MgZn4S5 (space group No. 82) was studied in GGA-PBEsol, where its unit cell volume equals 397.0 Å³ and its number of atoms in the cell equals 20.
Mg8Ir2Pd (space group Immm) was studied in r²SCAN, where its unit cell volume (22 atoms) equals 391.8 Å³.
Within GGA-PBEsol, MgCdB4 (space group Pmmm) is found to have a unit cell volume of 60.86 Å³ and a number of atoms in the cell of 6.
Within GGA-PBEsol, ZrNb3Al2C2 (space group No. 156) is found to have a unit cell volume (Z = 1) of 119.4 Å³.
Nd3NS3 (space group No. 62) was studied in r²SCAN, where its unit cell volume (Z = 4) equals 651.6 Å³ and its volume per atom equals 23.27 Å³.
Within r2SCAN+rVV10, TlNiCl3 (space group R-3m) is found to have a unit cell volume (hexagonal axes) of 1021 Å³ and a number of formula units Z of 9.
Within HSE, Ni3Ag6Sn2Bi (space group No. 156) is found to have a unit cell volume of 209.6 Å³, a number of atoms in the cell of 12 and a volume per atom of 17.46 Å³.
Within LDA, InAlP2 (space group No. 115) is found to have a unit cell volume of 89.10 Å³, a number of formula units Z of 1 and a volume per atom of 22.28 Å³.
Within EAM (force field), AlAg (space group No. 129) is found to have a unit cell volume of 69.66 Å³ and a number of formula units Z of 2.
Within revTPSS, MgZrNi4 (space group No. 216) is found to have a unit cell volume (Z = 4) of 311.5 Å³.
Ca3SiO (space group No. 74) was studied in r²SCAN, where its unit cell volume equals 414.8 Å³ and its number of formula units Z equals 4.
PdSe (palladium(II) selenide) (space group No. 194) was studied in rVV10, where its unit cell volume equals 76.93 Å³ and its number of formula units Z equals 2.
HfZn3 (space group No. 221) was studied in LDA, where its unit cell volume (Z = 1) equals 60.40 Å³ and its volume per atom equals 15.10 Å³.
Pd2SiGeS8 (space group P-1) was studied in LDA, where its unit cell volume (12 atoms) equals 211.8 Å³.
Sc2O2IBr (space group No. 12) was studied in vdW-DF2, where its unit cell volume equals 553.3 Å³ and its number of formula units Z equals 4.
Within r2SCAN+rVV10, Mg2BN2Cl (space group No. 187) is found to have a unit cell volume of 89.04 Å³ and a number of atoms in the cell of 6.
Within HSE, NbAl (space group Cmcm) is found to have a unit cell volume (Z = 4) of 133.4 Å³ and a volume per atom of 16.68 Å³.
Within LDA, α-cristobalite SiO2 (space group P43212) is found to have a unit cell volume of 169.2 Å³ and a number of atoms in the cell of 12.
Within SevenNet-0 (machine-learned potential), FeNi2 (space group No. 69) is found to have a unit cell volume of 128.7 Å³ and a number of formula units Z of 4.
Within r²SCAN, GeSi15 (space group Amm2) is found to have a unit cell volume of 648.3 Å³ and a number of formula units Z of 2.
Within AM05, TiSiO4 (titanium orthosilicate) (space group No. 216) is found to have a unit cell volume (24 atoms) of 498.2 Å³.
Within MACE-MPA-0 (machine-learned potential), CsK3Pb4O6 (space group R3) is found to have a unit cell volume (hexagonal axes) of 1044 Å³, a number of atoms in the cell of 42 and a volume per atom of 24.85 Å³.
BaP2N4 (space group No. 44) was studied in r²SCAN, where its unit cell volume (28 atoms) equals 370.7 Å³.
Cu5AuAg2In6Sn2 (space group No. 42) was studied in PET-OMAD-S (machine-learned potential), where its unit cell volume (64 atoms) equals 1194 Å³.
Within r²SCAN, NaSr3OsO6 (space group No. 167) is found to have a unit cell volume (hexagonal axes) of 933.2 Å³ and a number of formula units Z of 6.
Within PET-OMATPES (a learned potential that was trained on r2SCAN), at its own relaxed structure and not DFT's, rock salt lanthanum nitride (space group No. 225) is found to have a unit cell volume (Z = 4) of 149.0 Å³.
GeSi3C4 (space group No. 160) was studied in GFN1-xTB (tight binding) (remark: doubtful: it relaxed to a cell whose proportions differ from the given one's by over 8%), where its unit cell volume (hexagonal axes, 24 atoms) equals 296.7 Å³.
Within LDA, GaAl2SbAs2 (space group No. 119) is found to have a unit cell volume of 291.2 Å³ and a number of atoms in the cell of 12.
Pd6CdZn3 (space group P21/m) was studied in r²SCAN, where its unit cell volume equals 294.6 Å³, its number of formula units Z equals 2 and its volume per atom equals 14.73 Å³.
NbVO5 (space group No. 129) was studied in GGA-PBEsol, where its unit cell volume equals 186.2 Å³, its number of atoms in the cell equals 14 and its volume per atom equals 13.30 Å³.
InBN2 (space group No. 115) was studied in GGA-PBE, where its unit cell volume equals 40.78 Å³, its number of atoms in the cell equals 4 and its volume per atom equals 10.20 Å³.
BiSeBr (bismuth selenobromide) (space group No. 11) was studied in rVV10, where its unit cell volume (6 atoms) equals 197.6 Å³ and its volume per atom equals 32.94 Å³.